crystal  symmetry  theory  result
Ca11Si4O18S  I4/mmm, No. 139  r2SCAN  silicon electric field gradient (Vzz) 0.51 ×10²¹ V/m²; electric field gradient asymmetry η at the silicon nucleus 0.95; sulfur electric field gradient (Vzz) 1.21 ×10²¹ V/m²; electric field gradient asymmetry η at the sulfur nucleus 0.00; S quadrupolar coupling constant CQ (absolute value) 2.03 MHz; max. NQR freq. (S) 1.02 MHz
Mn2Pt8Zn  C2/m  r2SCAN  manganese electric field gradient (Vzz) -1.78 ×10²¹ V/m²; electric field gradient asymmetry η at the manganese nucleus 0.02; Mn quadrupolar coupling constant CQ (absolute value) 14.2 MHz; max. NQR freq. (Mn) 4.26 MHz; zinc electric field gradient (Vzz) -1.05 ×10²¹ V/m²; electric field gradient asymmetry η at the zinc nucleus 0.86
Rb2BaAcF8  I-4m2  r2SCAN  fluorine electric field gradient (Vzz) 4.85 ×10²¹ V/m²; electric field gradient asymmetry η at the fluorine nucleus 0.42
V2WRh9  P4/mmm  r2SCAN  vanadium electric field gradient (Vzz) 0.06 ×10²¹ V/m²; electric field gradient asymmetry η at the vanadium nucleus 0.00; V quadrupolar coupling constant CQ (absolute value) 0.080 MHz; max. NQR freq. (V) 0.017 MHz; tungsten electric field gradient (Vzz) -1.09 ×10²¹ V/m²; electric field gradient asymmetry η at the tungsten nucleus 0.00